compound; space group; system; method; remark; result
Y₂Hf₂O₇ pyrochlore; -; -; r2SCAN; -; incompressibility 182 GPa
Tl₂AgSrBr₅; Cmc2₁, no. 36; -; r²SCAN+rVV10; -; "formation energy relative to the convex hull 27 meV/atom; energy of cohesion 3.23 eV per atom; ρ_calc 5.80 g/cm^3; spin-orbit-corrected formation energy per atom -1.274 eV per atom"
In5Ge5Si5AsP4; Pmn21; -; DD-RSH-CAM with spin-orbit coupling; -; calculated Eg 1.22 eV
MoNi₂Pd₆; C2/m, no. 12; -; r2SCAN; -; maximum local spin magnetic moment μ_spin within a sphere 0.54 μB
Y₂RhIrB₂N₂; P4̄m2, no. 115; -; r2SCAN; -; average volume per atom 12.8 A^3/atom
Ce2BeSiC; P21/m; -; r2SCAN; -; heat of formation -0.50 eV per atom
TlHCO₂; Pnna, no. 52; Cuᵢ defect; HSE06; further charges may be stable; "(2+/1+) defect level above the top of the valence band 0.46 eV; (2+/1+) defect level below the bottom of the conduction band 3.95 eV; (1+/1-) defect level above the top of the valence band 3.31 eV; (1+/1-) defect level below the bottom of the conduction band 1.10 eV"
YBiOS₂; P4/nmm, no. 129; -; r²SCAN+rVV10; -; "Vzz(Y) 8.62 ×10²¹ V/m²; Y quadrupolar asymmetry parameter ηQ 0.00; Vzz(Bi) -49.0 ×10²¹ V/m²; Bi quadrupolar asymmetry parameter ηQ 0.00; modulus of the bismuth nuclear quadrupole coupling e²Qq/h 500 MHz; position of the highest-frequency peak in the bismuth NQR spectrum 83.4 MHz"
La₁₂Co₆In; Im3̄, no. 204; -; r2SCAN; -; "5d orbital population per La atom (occupied states) 2.3; centre of gravity of the occupied La 5d states with respect to the Fermi energy -1.46 eV; 4f orbital population per La atom (occupied states) 0.2; centre of gravity of the occupied La 4f states with respect to the Fermi energy -1.14 eV; 3d orbital population per Co atom (occupied states) 7.9; centre of gravity of the occupied Co 3d states with respect to the Fermi energy -1.70 eV"
BaNb₂O₄; Pbcm, no. 57; V_O defect, Wyckoff position 4d (0.48, 0.65, 0.25); HSE06; -; "(0/1-) defect level above the top of the valence band 1.12 eV; (0/1-) defect level below the bottom of the conduction band 0.34 eV"
U₃Cu₂Sb₃; P6₃/mmc, no. 194; -; r2SCAN; -; N(EF) with SOC 0.47 per eV per atom
Hf₄Co₂Cu; R3̄m, no. 166; -; r2SCAN; -; heat of formation -0.12 eV per atom